Computed values

crystal	space group	method	unit-cell volume (hexagonal axes, Z = 3) [Å³]
Li5SrMgBi3 intermetallic	R3m	HSE06+D3	644.7